According to DFT-r2SCAN, BCoRe in Pnma has a theoretical VBM–CBM gap of 0.0 eV.

According to DFT-PBEsol, BeMgP3Rh6 in P-6m2 has a logarithmically averaged phonon energy ħω_log of 17.3 meV and a λep⟨(ħω)²⟩ of 184 meV².

At the PBE+U level, BiCo3Li4O8 in C2/m shows a largest on-site spin moment of 2.730 μB.

At the DFT-r2SCAN level, NTiW in P3m1 (remark: without LO-TO splitting) shows a maximum zone-center phonon frequency (no LO-TO splitting) of 596 cm^-1.

At the PET-OMAD level, AuCa2Sb in Fm-3m shows a MLIP-predicted thermal pressure coefficient αK_T at 300 K of 3.45 MPa/K.

According to DFT-r2SCAN, cubic perovskite BaNpO3 has a volume of 17 Å3/atom.

At the HSE06+D3 level, Br5Cd2Cs in Cmmm shows a magnetization M of 0.0 μB/atom.

At the r²SCAN+U level, Fe4La3NdO12 in Pm shows a D_calc of 6.67 g/cc and an E_hull (compound itself excluded from the hull) of 1 meV per atom.